r2SCAN+rVV10 run on Bi3Sr9N2 in P-3m1, trigonal finished: real part of the relative permittivity at 633 nm = 5.8, imaginary part of the dielectric function at 633 nm = 1.5
DFT-r2SCAN run on RhMg5Y in Cmcm, orthorhombic finished: real part of the relative permittivity at 633 nm = -12, imaginary part of the dielectric function at 633 nm = 16